Calculated properties

diamond-cubic Ge (space group Fd-3m) / DFT-LDA / unit cell volume (8 atoms): 178.6 Å³ / volume per atom: 22.33 Å³
triclinic Rb₂GeBr₄ (space group P-1) / r²SCAN / unit cell volume: 1130 Å³ / number of formula units Z: 4 / volume per atom: 40.34 Å³
monoclinic Ir₄SbAs₃Te₄ (space group Cm) / MACE-MPA-0 (machine-learned potential) / unit cell volume: 520.1 Å³ / number of formula units Z: 2
tetragonal RhPt (space group P4/mmm) / vdW-DF-cx / unit cell volume: 28.92 Å³ / number of formula units Z: 1
orthorhombic CsCaI3 (space group Pnma) / r2SCAN+rVV10 / unit cell volume (Z = 4): 891.4 Å³ / volume per atom: 44.57 Å³
monoclinic YRhAl₁₁ (space group C2/m) / r²SCAN / unit cell volume (Z = 2): 433.2 Å³ / volume per atom: 16.66 Å³
orthorhombic Ba₂AuSb (space group Amm2) / r²SCAN / unit cell volume: 297.2 Å³ / number of formula units Z: 2 / volume per atom: 37.15 Å³
monoclinic CuAu₂TiSe₄ (space group P2/m) / r2SCAN+rVV10 / unit cell volume: 752.0 Å³ / number of atoms in the cell: 32
orthorhombic CsPrCdSe₃ (space group Cmcm) / MACE-MPA-0 (machine-learned potential) / unit cell volume (24 atoms): 829.6 Å³ / volume per atom: 34.56 Å³
orthorhombic ordered In₀.₇₅Al₀.₂₅N (space group Pmm2) / GFN1-xTB (tight binding) / unit cell volume (8 atoms): 127.6 Å³ / volume per atom: 15.95 Å³
monoclinic ordered NiPdGe₀.₅Si₁.₅ (space group Pm) / PET-OMat-S (machine-learned potential) / unit cell volume (8 atoms): 112.3 Å³
orthorhombic Si₂P₂O (space group Cmc2₁) / GGA-PBEsol / unit cell volume (20 atoms): 360.0 Å³
Na2TlInSe4 (space group I-4) / r2SCAN+rVV10 / unit cell volume (Z = 2): 481.1 Å³ / volume per atom: 30.07 Å³
tetragonal PtSb₂ (space group I4/mmm) / PBE+D3(BJ) / unit cell volume (6 atoms): 130.7 Å³ / volume per atom: 21.78 Å³
rhombohedral Mg₃Rh₂H₁₂ (space group R3m) / r²SCAN / unit cell volume (hexagonal axes): 430.9 Å³ / number of atoms in the cell: 51
ScSn2 (space group Fd-3m) / PET-MAD-S 1.6 (machine-learned potential) / unit cell volume: 608.0 Å³ / number of atoms in the cell: 24
hexagonal VMoN₂ (space group P-6m2) / r²SCAN / unit cell volume (Z = 1): 37.22 Å³
D022 TiAl₃ / PET-OMat-S (machine-learned potential) / unit cell volume: 126.7 Å³ / number of formula units Z: 2
CaS3 (space group Aea2) / PET-OMAD-S (machine-learned potential) / unit cell volume (16 atoms): 340.0 Å³
monoclinic CaV₂O₆ (space group C2/m) / rev-vdW-DF2 / unit cell volume: 250.5 Å³ / number of atoms in the cell: 18
CdAs2 (space group I4122) / DFT-LDA / unit cell volume (Z = 4): 286.7 Å³
monoclinic Pb₃CGe₂ (space group Cm) / PET-MAD-S 1.6 (machine-learned potential) / unit cell volume (Z = 4): 654.7 Å³
tetragonal Al₃In (space group I4/mmm) / GGA-PBEsol / unit cell volume: 149.1 Å³ / number of formula units Z: 2
cubic W₃Pt (space group Pm-3n) / SevenNet-0 (machine-learned potential) / unit cell volume: 128.3 Å³ / number of formula units Z: 2
tetragonal KBe₄As₃ (space group P4/mmm) / PET-MAD-S 1.6 (machine-learned potential) / unit cell volume (Z = 1): 138.3 Å³
tetragonal CsNa₂AsO₄ (space group I-42m) / HSE / unit cell volume (16 atoms): 272.3 Å³ / volume per atom: 17.02 Å³
Mg2SSe (space group I-42d) / PET-OMat-S (machine-learned potential) / unit cell volume: 399.3 Å³ / number of atoms in the cell: 16
tetragonal SrSnO₃ / GAM / unit cell volume: 278.2 Å³ / number of atoms in the cell: 20
tetragonal LaC₂ (space group I4/mmm) / DFT-LDA / unit cell volume (Z = 2): 97.35 Å³ / volume per atom: 16.23 Å³
orthorhombic InAl₃P₄ (space group Amm2) / GGA-PBEsol / unit cell volume: 345.5 Å³ / number of formula units Z: 2
tetragonal NiPdTl₁₂ (space group I4/mmm) / GGA-PBEsol / unit cell volume: 730.5 Å³ / number of atoms in the cell: 28
MoSi5Ge6 (space group P3m1) / HSE / unit cell volume: 258.2 Å³ / number of formula units Z: 1 / volume per atom: 21.52 Å³